First-principles data

BiNiSe2 [P4/nmm] was studied in r²SCAN (remark: the magnetic order is undecided), where its site magnetic moment (max.) equals 0.27 μ_B, its magnetic polarization J equals 0.00 T, its absolute spin polarisation at the Fermi level equals 0.0 % and its magnetic energy difference ΔE = E_other − EFM (lowest-energy other order) equals 0.0 meV per magnetic atom.
Within r²SCAN+U, Sr3Cr4O7 [I4/mmm] is found to have a site magnetic moment (max.) of 2.89 μ_B, a magnetic polarization J of 0.00 T, an absolute spin polarisation at the Fermi level of 0.0 % and a magnetic energy difference ΔE = E_other − EFM (lowest-energy other order) of -204 meV per magnetic atom.
Within HSE06@PBE, the (110) face of GaAs (8.0 Å film) is found to have a calculated minimum vertical band gap of 1.875 eV. Measurements on bulk GaAs (sphalerite, F-43m) find a band gap of 1.42 eV (298 K).
triclinic Si2H5Cl3 [P1] was studied in r²SCAN+D4, where its magnetic moment per atom equals 0.00 μB/atom.
Within PBEsol+DMFT at 600 K with a fixed double counting, paramagnetic, tetragonal FeKP [P4/nmm] (double counting: fixed, kelvin: 600) is found to have a paramagnetic DMFT band gap of 0.0 eV, a m*/m_band (DMFT) of 1.8, an electronic specific heat coefficient γ per formula unit from dynamical mean-field theory of 10.2 mJ/(mol K²), a maximum persistent local moment μ_loc (one Cartesian component, paramagnetic DMFT) of 0.8 μ_B and a largest equal-time local moment ⟨m_z²⟩^(1/2) from dynamical mean-field theory (DMFT) of 1.97 μ_B.
Within LDA, tetragonal Al2GaInN4 [P-42m] is found to have a directionally averaged hole effective mass (harmonic mean) of 0.503 mₑ.
trigonal SnGeSi4 [P3m1] was studied in SCAN, where its calculated minimum vertical band gap equals 0.582 eV.
Within r²SCAN, hexagonal AgRh6Ge3Sb [P-6m2] is found to have a theoretical density of 10.26 g cm⁻³, a formation energy with respect to competing phases of 44 meV atom⁻¹, a cohesive energy Ec of 4.94 eV atom⁻¹ and an electronic density of states at the Fermi level N(EF) of 0.35 per eV per atom.